| Crystal | Symmetry | Theory | Result |
|---|---|---|---|
| MgCd2Zn4O7 | R3m | MACE-MPA-0 (machine-learned potential) | unit-cell volume (hexagonal axes, 42 atoms) 570.9 Å³; volume per atom 13.59 Å³ |
| CuAgAl2Te4 | P1 | PBEsol | unit-cell volume (16 atoms) 456.8 Å³ |
| SbAsSe | P4/nmm, No. 129 | mBEEF | unit-cell volume (Z = 2) 135.5 Å³ |
| AlPt₄Y | Cmmm, No. 65 | r2SCAN | unit-cell volume (Z = 2) 210.4 Å³ |
| KHCl₂ | I4/mcm, No. 140 | r2SCAN | unit-cell volume (Z = 4) 375.2 Å³ |
| CuAg3Br2Cl6 | Cm | r2SCAN+D3(BJ) | unit-cell volume (Z = 2) 578.3 Å³ |
| gallium(III) antimonide | - | vdW-DF-cx | unit-cell volume (Z = 4) 230.6 Å³ |
| BIBO | C2, No. 5 | r2SCAN+rVV10 | unit-cell volume (Z = 2) 208.4 Å³ |